Calculated properties

- ilmenite-type NiMnO₃ (R-3), at 300 K: r²SCAN+U 50% quantile of the κL-weighted phonon frequency distribution for a 100 nm grain size 128 cm^-1, 90% quantile of the κL-weighted phonon frequency distribution for a 100 nm grain size 257 cm^-1
- mackinawite (FeS): r²SCAN+rVV10 mean on-site interatomic force constant (IFC) for Fe 162 N/m, mean on-site interatomic force constant (IFC) for S 148 N/m
- Cu1 P1 S4 (C2/c): r²SCAN+rVV10 shifted to the HSE06 gap calculated optical absorption onset relative to Eg 0.10 eV, direct absorption edge (α = 10 μm⁻¹) 2.26 eV, direct optical absorption coefficient α at λ = 589 nm 4.3 per μm, ideal solar cell efficiency for a 0.5 μm thick absorber with direct absorption only 24.7 %
- F1 O4 P1 Ti1 (C2/c), at 300 K: r²SCAN κL 7.3 W/m-K, lattice thermal conductivity without isotope scattering 7.3 W/m-K, lattice thermal conductivity including grain-boundary scattering (100 nm grains) 5.5 W/m-K, thermal diffusivity α (lattice only) 3.1 mm²/s, isochoric volumetric heat capacity 2.32 MJ/(m³ K), anharmonic phonon linewidth as a percentage of phonon frequency (weighted by heat capacity) 1.9
- K₂S₃(010) grown on triclinic HfZrO₄(001) [baddeleyite (001)]: r²SCAN+rVV10 separation work 0.946 J/m^2, minimum distance across the interface d_min 2.57 Å, interface dipole (ID) -0.693 eV
- H2 Na3 O6 Os1 (P2₁/m): r²SCAN Néel temperature 9.7 K, molecular-field ordering temperature 17 K, Curie-Weiss temperature θCW -4.5 K, spin wave (SW) bandwidth WSW 12 meV, max. magnon speed 5.0 km s⁻¹, minimum spin-wave velocity 0.70 km s⁻¹
- Cu1 Gd1 Se3 Sr1 (Pnma): r²SCAN+rVV10 bulk elastic modulus 53 GPa
- Ca1 Cu1 P1 (P6₃/mmc): r²SCAN-L (remark: doubtful: the average over energy may be far from the value at the Fermi level itself, and can even change the other way) electronic DOS in a window of about ±0.2 eV centered on the Fermi energy 0.087 states/eV per atom